Simulation summary

crystal	symmetry	functional	result
Cu2CdSnS2Se2	C2, no. 5	r²SCAN+rVV10	cell volume V 359.7 Å³; number of formula units Z 2
hexagonal InGaO3	P63/mmc, no. 194	revPBE	unit cell volume 122.0 Å³; number of atoms in the cell 10
In2Al2PSb3	P-4m2, no. 115	DFT (PBEsol)	volume of the unit cell 236.2 Å³; number of formula units Z 1
chalcopyrite CuAlS2	-	DFT (PBEsol)	cell volume (16 atoms) 289.3 Å³
Hf2Zr2TaNbN6	C2, no. 5	SevenNet-0 (machine-learned potential)	volume of the unit cell (24 atoms) 279.9 Å³
orthorhombic LaFeO3	-	HSEsol	cell volume (20 atoms) 236.0 Å³; volume per atom 11.80 Å³
KTaO3	Pm-3m	DFT (PBE)	volume of the conventional unit cell 64.24 Å³; number of formula units Z 1; volume per atom 12.85 Å³
Rh2Al2Sn	P-3m1, no. 164	DFT (PBEsol)	volume of the conventional unit cell 82.99 Å³; number of atoms in the cell 5; volume per atom 16.60 Å³
Lu2Te5O13	P-1, no. 2	r²SCAN+D4	cell volume 592.0 Å³; number of formula units Z 2; volume per atom 14.80 Å³
C3BrN	P21/m, no. 11	HSE06+D3	volume of the unit cell 204.9 Å³; number of atoms in the cell 10
Ir8AgPtCu2	Imm2, no. 44	vdW-DF-cx	unit-cell volume (24 atoms) 339.7 Å³
WRuCoNi	Pmmm, no. 47	DFT (PBEsol)	volume of the unit cell 49.09 Å³; number of atoms in the cell 4